Calculated properties

| compound | symmetry | case | functional | largest shift of a host atom [Å] |
|---|---|---|---|---|
| Ta2NbWC2 | P3m1 | neutral W interstitial, 24-atom cell | r2SCAN meta-GGA | 2.019 |